Compound; Space group; Functional; Result
Li4ScCo3O8; R-3m, #166; PBE+U; unit cell volume (hexagonal axes, 48 atoms) 417.1 Å³
Sb2S2Se; R-3m, #166; SCAN+rVV10; "conventional cell volume (hexagonal axes) 379.2 Å³; number of atoms in the cell 15"
orthorhombic CaHfO3; -; HSE06 hybrid DFT; "unit-cell volume 254.4 Å³; number of atoms in the cell 20; volume per atom 12.72 Å³"
Ti2RuGe2; P4/mbm; HSE06 hybrid DFT; "cell volume V 152.5 Å³; number of formula units Z 2; volume per atom 15.25 Å³"
BaSrAl8Te14; Pm, #6; r2SCAN+rVV10; "unit-cell volume 807.1 Å³; number of formula units Z 1; volume per atom 33.63 Å³"
LaCuSb; P63/mmc, #194; r2SCAN meta-GGA; unit cell volume (12 atoms) 298.2 Å³
SrCa15Bi32O64; C2/m, #12; r2SCAN+rVV10; "unit cell volume 3806 Å³; number of formula units Z 2; volume per atom 16.99 Å³"
half-Heusler ScPtSb; F-43m, #216; MACE-MPA-0 (machine-learned potential); "volume of the conventional unit cell 259.2 Å³; number of formula units Z 4; volume per atom 21.60 Å³"
CaCeF6; Fm-3m, #225; r2SCAN meta-GGA; "unit cell volume 690.6 Å³; number of formula units Z 4; volume per atom 21.58 Å³"
PdAg2Zn2; R-3m, #166; PET-OMat-S (machine-learned potential); conventional cell volume (hexagonal axes, Z = 3) 237.9 Å³
Ba2ZrTeO6; R3m; r2SCAN meta-GGA; "conventional cell volume (hexagonal axes) 468.3 Å³; number of atoms in the cell 30; volume per atom 15.61 Å³"
Cs2Mg2Br3I3; P-6m2; DFT (PBEsol); "volume of the conventional unit cell 366.9 Å³; number of atoms in the cell 10"
Ti7O10; Cm; r2SCAN+U; "volume of the unit cell 361.8 Å³; number of atoms in the cell 34"
InGeP; P3m1, #156; r2SCAN meta-GGA; "unit cell volume 148.8 Å³; number of formula units Z 2"
HfAl; P-6m2, #187; DFT (PBEsol); "unit cell volume 38.56 Å³; number of atoms in the cell 2; volume per atom 19.28 Å³"
Ca2AuGa; Fm-3m; DFT (PBEsol); "conventional cell volume 370.3 Å³; number of formula units Z 4"
Al4P3As; I-42m, #121; r2SCAN meta-GGA; "unit cell volume (16 atoms) 336.7 Å³; volume per atom 21.05 Å³"
fcc Ag; -; r2SCAN meta-GGA; "volume of the conventional unit cell 69.43 Å³; number of atoms in the cell 4; volume per atom 17.36 Å³"
ZrCuSiAs; P4/nmm, #129; r2SCAN+rVV10; cell volume V (8 atoms) 128.1 Å³
NaAsNF; R3m, #160; SevenNet-0+D3(BJ) (machine-learned potential); "volume of the conventional unit cell (hexagonal axes) 154.3 Å³; number of atoms in the cell 12; volume per atom 12.86 Å³"
γ-P3N5; Imm2, #44; PET-OMat-S (machine-learned potential); volume of the conventional unit cell (Z = 2) 154.8 Å³
WAl2; Cmcm, #63; r2SCAN meta-GGA; "unit cell volume 180.0 Å³; number of atoms in the cell 12; volume per atom 15.00 Å³"
InGaSSe; P63mc, #186; r2SCAN+D3(BJ)-ATM; "volume of the unit cell 204.5 Å³; number of atoms in the cell 8"
Zr2Se3S3; P21/m, #11; r2SCAN meta-GGA; "unit cell volume 374.1 Å³; number of formula units Z 2"
Sc3O4; Cmcm; r2SCAN meta-GGA; "unit cell volume 310.0 Å³; number of formula units Z 4; volume per atom 11.07 Å³"
Cu2Hg2O5; P-1, #2; r2SCAN+rVV10; cell volume (54 atoms) 647.5 Å³
Zn3Se2Te; P31m, #157; DFT (PBEsol); "unit cell volume 290.4 Å³; number of formula units Z 2; volume per atom 24.20 Å³"
Cd3BN3; P4/mmm; SevenNet-0 (machine-learned potential); cell volume V (Z = 1) 97.61 Å³
Fr2Si4O9; P63/m, #176; r2SCAN meta-GGA; "unit cell volume (Z = 2) 409.2 Å³; volume per atom 13.64 Å³"
zinc-blende BeS; -; r2SCAN+rVV10; "cell volume V (Z = 4) 114.7 Å³; volume per atom 14.34 Å³"
YAgAu2; P4/mmm, #123; HSE06 hybrid DFT; "volume of the conventional unit cell 82.51 Å³; number of atoms in the cell 4"
PdTe4; C2/c, #15; r2SCAN+rVV10; unit cell volume (20 atoms) 610.4 Å³